Computed values

Q: What does r²SCAN give for a NdHO(100) slab in P4/nmm, tetragonal (terminated by HO over 2 Nd, from the bulk band edges) (remark: 4f levels left out)?
A: The CBM depth below vacuum is 1.95 eV.

Task: estimate the r²SCAN result for LaScZn3 in Cmcm, orthorhombic.
Answer: La 5d electron count per atom (filled states) 3.0, centroid of the occupied La 5d PDOS (EF = 0) -1.96 eV, La 4f electron count per atom (filled states) 0.2, centroid of the occupied La 4f PDOS (EF = 0) -1.22 eV, Sc 3d electron count per atom (filled states) 2.0 and centroid of the occupied Sc 3d PDOS (EF = 0) -1.27 eV

Q: What does HSE06 give for Tl3La2USe6 in C2/m?
A: The theoretical band-gap energy is 1.60 eV.

Task: estimate the r²SCAN result for Hf2PtZn in P4/mmm, tetragonal.
Answer: D(EF) 0.66 per eV per atom